First-principles data

ScRhCuAu in Pmmm, no. 47 was studied in DFT (r2SCAN), where its absorption of a small sphere in water (400 to 700 nm) equals 9.8 μm²/μm³ and its absorption of a small sphere in water (700 to 1350 nm) equals 2.2 μm²/μm³.
Within DFT (r2SCAN), Zn2InSbO6 in R3, no. 146 is found to have an energy above hull of 13 meV/atom, a cohesive energy of 4.17 eV/atom, a density of 6.79 g/cm³ and a formation energy with spin-orbit coupling of -1.670 eV/atom.
Within DFT (r2SCAN), a dilute F solute on C's site in Cr2AlC MAX phase in P63/mmc is found to have a heat of solution at saturation of 4.23 eV and a change of volume of 9.4 Å³ per solute atom.
Ga4AlAs3Sb2 in R3m, no. 160 was studied in DFT-PBEsol, where its calculated band gap equals 0.0 eV.
AcGaWO6 in P312 was studied in DFT (r2SCAN), where its electrons per atom (filled shells, Ga 4s) equals 0.5, its band centre from the valence band top (filled shells, Ga 4s) equals -5.27 eV, its electrons per atom (filled shells, Ga 4p) equals 0.7, its band centre from the valence band top (filled shells, Ga 4p) equals -3.60 eV, its electrons per atom (filled shells, Ac 6d) equals 0.9 and its band centre from the valence band top (filled shells, Ac 6d) equals -2.65 eV.
IrPdCuAl in F-43m, no. 216 (uniaxial strain ε = -1% along [110]) was studied in MACE-MPA-0 (machine-learned potential), where its lowest optical phonon at the zone centre (negative if imaginary) equals 138.4 cm⁻¹.
KH in Fm-3m was studied in r²SCAN with HSE06 band edges, where its p type limit above valence band equals 2.25 eV and its n type limit below conduction band equals 0.26 eV.
Within r²SCAN+rVV10, amorphous Si51B31Al18 oxide (remark: a learned potential made the glass) is found to have a harmonic heat capacity (100 K) of 0.283 J/(g K), a harmonic heat capacity (150 K) of 0.437 J/(g K), a harmonic heat capacity (200 K) of 0.569 J/(g K), a harmonic heat capacity (250 K) of 0.683 J/(g K), a harmonic heat capacity (300 K) of 0.780 J/(g K) and a harmonic heat capacity (400 K) of 0.931 J/(g K).